DFT results

lutetium oxychloride in R-3m by PBE → volume of the unit cell (hexagonal axes) 371.0 Å³, number of atoms in the cell 18
Ba3W2O9 in R-3c by MACE-MPA-0 (machine-learned potential) → conventional cell volume (hexagonal axes) 1316 Å³, number of formula units Z 6, volume per atom 15.66 Å³
ZrSi2 in Cmcm by r²SCAN → volume of the unit cell 201.1 Å³, number of atoms in the cell 12
RbTlPdF3Br in Pm by HSE06 → unit cell volume 167.5 Å³, number of formula units Z 1
Mg4HfZr3Rh4Ga4 in P-43m by PET-OMat-S (machine-learned potential) → cell volume (16 atoms) 276.0 Å³
CuAu2Sn4 in R-3m by PBEsol → conventional cell volume (hexagonal axes) 467.9 Å³, number of formula units Z 3, volume per atom 22.28 Å³
Rb5SrNbAs4 in Cc by r2SCAN+rVV10 → unit cell volume (Z = 4) 1567 Å³
cesium cadmium nitrite in R3 by r2SCAN+rVV10 → unit-cell volume (hexagonal axes, 33 atoms) 471.6 Å³, volume per atom 14.29 Å³